First-principles data

According to r²SCAN, Cu3 K1 Te2 (C2/m) has an electron effective mass of 0.19 electron masses.
According to r²SCAN, Ba2 Ni1 (P4_2/mnm) has an absorption of a small sphere in water (400 to 700 nm) of 31 μm²/μm³ and an absorption of a small sphere in water (700 to 1350 nm) of 6.1 μm²/μm³.
According to r²SCAN, P6 Pr1 Si2 (Cmc2_1) has an electrons per atom (filled shells, Pr 5d) of 1.9, a band centre from the valence band top (filled shells, Pr 5d) of -2.67 eV, an electrons per atom (filled shells, Si 3p) of 2.4, an electrons per atom (filled shells, P 3p) of 3.6 and a band centre from the valence band top (filled shells, P 3p) of -3.50 eV.
According to AM05, Ge1 Pb1 Si3 (R3m) (using the SnGeSi3 cell parameters) has a calculated band gap of 0.00 eV.
At the r²SCAN level, Ni3Cu2Al (P-3m1) shows a field gradient Vzz (Ni) of -1.66 ×10²¹ V/m², a field gradient's asymmetry (Ni) of 0.97, a quadrupole coupling size (Ni) of 6.51 MHz, a highest NQR line (Ni) of 3.73 MHz, a field gradient Vzz (Al) of 0.45 ×10²¹ V/m² and a field gradient's asymmetry (Al) of 0.00.
According to r²SCAN, Lu1 Na1 O8 S2 (P2_1/m) has an energy above hull of 0.0 meV/atom, a cohesive energy of 5.05 eV/atom and a density of 4.34 g/cm³.
According to r2SCAN+rVV10 shifted to the HSE06 gap, Cd1 F4 (C2/m) has an onset of direct absorption at 1 per μm of 5.33 eV, a calculated onset above band gap of 0.15 eV, an onset of direct absorption at 10 per μm of 5.44 eV, a direct absorption at 589 nm of 0.00 per μm and an efficiency of an ideal solar cell 0.5 μm thick by direct absorption of 0.0 %.
According to r2SCAN+rVV10 shifted to the HSE06 gap, Br4 Cu1 Li2 Na1 (I-42m) has a refractive index at 589 nm (across c) of 1.73 and a refractive index at 589 nm (along c) of 1.74.
According to r²SCAN, Ba3 Co1 O5 (I4/mcm) has a volume of 17.1 Å³ per atom.
According to r2SCAN+rVV10, barium titanate (100) (P4mm) with a hafnium dihydride (101) (I4/mmm) overlayer (remark: this method failed a lab check: work of separation) has a work of separation of 2.07 J/m².
At the HSE level, Ag1 In1 Sn2 (P4/mmm) (under +6.75% shear between [100] and [001]) shows a calculated band gap of 0.00 eV.
At the r2SCAN+rVV10 level, Ba2Ni2Ir (R-3m) shows a mean Bader basin volume (Ba) of 40.5 Å³, a mean Bader basin volume (Ni) of 14.8 Å³ and a mean Bader basin volume (Ir) of 25.0 Å³.
According to r2SCAN+U, glaucochroite (CaMnSiO4) (at 600 kelvin) has a lattice thermal conductivity (a) of 2.0 W/(m K), a lattice thermal conductivity (b) of 2.9 W/(m K) and a lattice thermal conductivity (c) of 3.0 W/(m K).
According to HSE, Cd1 Mg3 Se4 (P-43m) has a volume of 26.9 Å³ per atom.
According to r²SCAN, Ag1 In1 Pd3 Sr1 (P-6m2) has a mean Bader basin volume (Sr) of 19.6 Å³, a mean Bader basin volume (Pd) of 21.7 Å³, a mean Bader basin volume (Ag) of 19.1 Å³ and a mean Bader basin volume (In) of 18.8 Å³.
According to r2SCAN+U, Ag3 F7 Ni2 (I4/mmm) has a mean Bader charge (Ag) of 0.81 e, a mean Bader charge (Ni) of 1.49 e and a mean Bader charge (F) of -0.77 e.
According to r2SCAN+D3(BJ), Br2 H3 I1 Te3 Th3 (Cm) (remark: without LO-TO splitting) has a highest zone-center phonon of 1022 cm⁻¹.
At the r2SCAN+rVV10 level, amorphous Zr60La40 oxynitride with 30% N (remark: a learned potential made the glass) shows a harmonic heat capacity (100 K) of 0.170 J/(g K), a harmonic heat capacity (150 K) of 0.250 J/(g K), a harmonic heat capacity (200 K) of 0.309 J/(g K), a harmonic heat capacity (250 K) of 0.350 J/(g K), a harmonic heat capacity (300 K) of 0.379 J/(g K) and a harmonic heat capacity (400 K) of 0.415 J/(g K).
At the r2SCAN+rVV10 level, C10H14B2Cl4MnN2O4 (P-1) shows an elastic constant (C24) of -11.7 GPa, an elastic constant (C25) of -6.2 GPa, an elastic constant (C26) of 10.3 GPa, an elastic constant (C34) of -5.2 GPa, an elastic constant (C35) of -0.7 GPa and an elastic constant (C36) of 11.7 GPa.
According to r²SCAN, Au1 In1 Zn1 (F-43m) has a bulk modulus of 86 GPa.
At the HSE06@PBE level, Mo1 O12 W3 (Pmmm) shows a calculated smallest direct gap of 1.973 eV.
According to r2SCAN with HSE06 band edges, S on O's site in PdB2O4 (I-42d) (site 16e at 0.07 0.66 0.25) has a zero phonon line (electron capture at charge +1) of 1.88 eV, a relaxation energy (electron capture at charge +1) of 0.32 eV, a mean phonon energy (electron capture at charge +1) of 95 meV, a lower bound on the Huang Rhys factor (electron capture at charge +1) of 3.4, a classical barrier to nonradiative capture (electron capture at charge +1) of 1.89 eV and an emission peak if radiative (electron capture at charge +1) of 1.56 eV.
According to HSE06+D3, Br1 I1 Pb1 (R-3m) (at p = 1 GPa) has a lowest optical phonon at the zone centre (negative if imaginary) of 17.98 cm⁻¹.
At the r²SCAN level, Co2 Ga1 La2 (Immm) shows a largest spin moment within a sphere of 1.20 μB.
According to vdW-DF-C09, neutral Ti on the vanadium site (Ti(V)) in Hf2 S10 Ti1 V2 (P-3m1) (45-atom supercell, referenced to the pure elements) (remark: doubtful: it includes the strain energy of another functional's geometry) has a formation energy of -1.59 eV.
According to r²SCAN, a random solid solution of AgGa0.633Al0.367O2 (R-3m) has a mean nearest neighbour distances (Ga–O) of 1.99 Å and a mean nearest neighbour distances (Al–O) of 1.93 Å.
At the GGA-PBEsol level, Li2S (Pnma) shows a static dielectric constant of 13.4.
At the r²SCAN level, Ca2 Ni6 P1 Si1 (R-3m) shows an interband ε2 (3 eV) of 7.3 and an interband ε2 (5 eV) of 5.1.
According to r²SCAN, Am2 Ba1 K2 O7 (I4/mmm) has an electron effective mass of 4.20 electron masses.
At the GGA-PBEsol level, chalcopyrite copper aluminium ditelluride shows a shear modulus of 26 GPa and a Young's modulus of 67 GPa.
At the SOGGA level, Au2 Mg1 Zn1 (P4/mmm) (using the Au2AgZn cell parameters) (remark: doubtful) shows a mean Fermi velocity of 11.33 10⁵ m/s.
According to vdW-DF-cx, S3 Se2 Te1 Zr3 (Cm) ((001) plane strained biaxially by -0.75%) has a density of states within about 0.2 eV of the Fermi level of 0.129 states/eV per atom.